Calculated properties

At the r2SCAN meta-GGA level, LaTaRu₂ (P4/mmm) shows a ruthenium 4d occupation number per atom of 7.3 and an occupied Ru 4d band centre relative to E_F of -2.41 eV.
According to r2SCAN+rVV10, C15H15N3O3S (P-1) has an n-type DOS effective mass of 5.9 m₀, a CB effective density of states at 300 K of 3.6e+20 cm^-3, an energy difference between the first and second conduction bands of 0.15 eV, a m_h* of 11 m₀, an effective hole mass for density of states calculations of 7.6 m₀ and a N_v at 300 K of 5.3e+20 cm^-3.
According to r2SCAN meta-GGA, SrTiNiAs₂ (I4̄m2) has a formation energy of -1.0 eV/atom.
At the HSE06 hybrid DFT level, TmCuPb (P6₃mc) shows a n_i at 300 K of 5.3e+20 cm^-3, a n_i at 600 K of 5.4e+20 cm^-3 and a n_i at 900 K of 5.8e+20 cm^-3.
According to r2SCAN meta-GGA, La₂Rh₄AlSi₃ (P4̄m2) has an elastic tensor component C11 of 193 GPa, an elastic tensor component C12 of 126 GPa, an elastic tensor component C13 of 119 GPa, an elastic tensor component C33 of 191 GPa, an elastic tensor component C44 of 60.8 GPa and an elastic tensor component C66 of 43.8 GPa.
At the r2SCAN meta-GGA level, In₃AlAs₃Bi (R3m) (remark: metallic, and in good metals electrons carry most of the heat; the lattice part leaves out scattering by electrons, so may be too high) shows a min. optical phonon freq. at Γ (imag. as negative) of 25.17 cm-1, a directionally averaged lattice thermal conductivity κ_L at 300 K of 2.828 W/m-K, a lattice thermal conductivity perpendicular to the c axis at 300 K of 3.689 W/m-K and a direction-averaged lattice contribution to the thermal conductivity at 300 K with every element isotopically pure of 2.830 W/m-K.
According to HSE06 hybrid DFT, N incorporated on the O sublattice in Ba₃Sc₄O₉ (R3̄m) (site 18h at 0.16 0.84 0.78) (remark: further charges may be stable) has a (+2/+1) defect level above the top of the valence band of 1.34 eV, a (+2/+1) defect level below the bottom of the conduction band of 3.62 eV, a (+1/-1) defect level above the top of the valence band of 2.02 eV and a (+1/-1) defect level below the bottom of the conduction band of 2.93 eV.
According to r2SCAN+SOC, electrons in Bi₄SnTe₇ (P3̄m1) (remark: The undoped crystal's own electrons and holes change the coefficient by 10 μV/K or more up to 10¹⁹ per cm³ at 300 K, up to 10²⁰ at 600 K and up to 10²⁰ at 900 K, and the second set's often at heavier doping and lower temperature too. Those values, of which some even have their sign reversed, hang on the gap, and on giving electrons and holes the same relaxation time. r2SCAN usually makes a gap too narrow. HSE06 gives these bands a gap of 0.06 eV) has a thermoelectric power (TEP) at 300 K with doping of 1e+18 per cubic centimetre of 64 μV K⁻¹, a thermoelectric power (TEP) at 300 K with doping of 1e+19 per cubic centimetre of -58 μV K⁻¹ and a thermoelectric power (TEP) at 300 K with doping of 1e+20 per cubic centimetre of -64 μV K⁻¹.
At the r2SCAN+SOC level, InNbO₄ (C2/m) shows an energy separation of the spin-split valence bands of 0.00 meV, a valence-band spin-splitting coefficient α of 0.00 eV Å, a conduction-band spin splitting Δ_c of 0.00 meV and a conduction band spin splitting parameter α_c of 0.00 eV Å.
According to r2SCAN+rVV10, Rb₂ThSe₃ (C2/m) has a V_zz(Th) of 2.54 ×10²¹ V/m², a quadrupole asymmetry parameter for thorium of 0.60, an unsigned quadrupole coupling constant (QCC) of Th of 191 MHz and a frequency of the uppermost Th NQR line of 54.0 MHz.
According to HISS, VWS₃Se (P3m1) (at 2 GPa) has a calculated band gap of 0.0 eV.
According to DD-RSH-CAM, O vacancy in Ba3SrSb2O9 (P-1) (site 2i at 0.05 0.56 0.23) (remark: further charges may be stable) has a (+2/0) defect level above the top of the valence band of 4.25 eV and a (+2/0) defect level below the bottom of the conduction band of 2.60 eV.
At the r2SCAN with HSE06's shift level, S₃₅Si₃₃Ge₃₂ glass (remark: a learned potential made the glass) shows a refractive index at 1550 nm of 3.203.
According to HSE06+SOC, holes in SrCuScTe₂S (Cmcm) has a thermoelectric power (TEP) at 900 K with doping of 1e+18 per cubic centimetre of 553 μV K⁻¹, a thermoelectric power (TEP) at 900 K with doping of 1e+19 per cubic centimetre of 398 μV K⁻¹, a thermoelectric power (TEP) at 900 K with doping of 1e+20 per cubic centimetre of 217 μV K⁻¹ and a thermoelectric power (TEP) at 900 K with doping of 1e+21 per cubic centimetre of 76 μV K⁻¹.
At the r2SCAN meta-GGA level, Ba₃SrRh₂O₉ (P3̄m1) shows a site-averaged Rh spin moment (incl. induced contributions) of 1.99 μB.
At the PBEsol+DMFT level, Pd incorporated on the Li sublattice in h-LiMnBO₃ (1 in 6) (remark: not the ground state) shows a maximum PM-phase persistent d-shell moment of 4.850 μB and a largest instantaneous d-shell magnetic moment of 4.865 μB.
At the SevenNet-0 (machine-learned potential) level, LaCoNiB₂ (I4̄m2) shows a min. optical phonon freq. at Γ (imag. as negative) of 94.59 cm-1.
At the HSE06 hybrid DFT level, Mg4ZnSSe4 (P1) (-3% uniaxial strain along [001]) shows a calculated min. direct gap of 3.422 eV, a harmonic mean of the directional hole effective masses of 0.552 m₀, an elastic strain energy of 3.923 meV atom⁻¹ and a uniaxial stress (+ tensile, − compressive) of -1.585 GPa.
According to r2SCAN with HSE06 band edges, Mg incorporated on the Cu sublattice in Cu₂GaAlSe₂S₂ (C2) (site 2a at 0 0 0) (remark: further charges may be stable) has a (+1/-1) defect level above the top of the valence band of 2.10 eV and a (+1/-1) defect level below the bottom of the conduction band of 0.07 eV.
According to DFT (PBEsol), Nb3Fe2Au (P4/mmm) has a B_0 of 214 GPa.
At the r2SCAN meta-GGA level, Zr4Cu (I4/m) shows an absorption cross section per unit volume of a small sphere in water from 400 to 700 nm of 14 μm²/μm³ and an absorption cross section per unit volume of a small sphere in water from 700 to 1350 nm of 4.8 μm²/μm³.
At the r2SCAN meta-GGA level, YbMn₂As₂ (P3̄m1) shows a formation energy of -0.9 eV/atom.
At the DFT (PBEsol) level, HoCo₂Ge₂ (I4/mmm) shows a formation energy of -0.7 eV/atom.
At the DFT-LDA level, Ru₂GaAl (P4/mmm) shows an average volume per atom of 13 Å³ per atom.